Within r²SCAN+U, Ca2Mn(BO3)2 (space group C2/m, no. 12) (remark: has imaginary modes) is found to have a largest imaginary phonon frequency of -39 cm^-1, an ω_max of 1415 cm^-1 and a highest LO phonon frequency at Γ of 1415 cm^-1.

Ca3WO6 (space group C2/m, no. 12) was studied in r2SCAN meta-GGA (remark: has imaginary modes), where its largest imaginary phonon frequency equals -125 cm^-1 and its ω_max equals 830 cm^-1.

Within r2SCAN meta-GGA, Ba3BiPd2O9 (space group C2/c, no. 15) (remark: has imaginary modes) is found to have a largest imaginary phonon frequency of -125 cm^-1.

Within r2SCAN meta-GGA, In2AlF9 (space group P321, no. 150) (remark: has imaginary modes) is found to have a largest imaginary phonon frequency of -56 cm^-1, an ω_max of 721 cm^-1 and a highest LO phonon frequency at Γ of 721 cm^-1.

CaAu2F12 (space group P-4m2) was studied in r²SCAN+rVV10 (remark: has imaginary modes), where its largest imaginary phonon frequency equals -47 cm^-1, its ω_max equals 685 cm^-1 and its highest LO phonon frequency at Γ equals 685 cm^-1.

Within r2SCAN meta-GGA, YAl3C3 (space group P6_3/mmc, no. 194) (remark: has imaginary modes) is found to have a largest imaginary phonon frequency of -101 cm^-1.

Within r²SCAN+U, AlVF5 (space group Immm, no. 71) (remark: has imaginary modes) is found to have a largest imaginary phonon frequency of -53 cm^-1, an ω_max of 808 cm^-1 and a highest LO phonon frequency at Γ of 808 cm^-1.

Within r²SCAN+U, purpurite (MnPO4) (remark: has imaginary modes) is found to have a largest imaginary phonon frequency of -16 cm^-1, an ω_max of 1188 cm^-1 and a highest LO phonon frequency at Γ of 1182 cm^-1.